Compound  Symmetry  Method  Heat capacity per unit mass at constant volume and 298 K [J g⁻¹ K⁻¹]
Ag₂MgTiS₄  I-4, no. 82  DFT-r2SCAN  0.433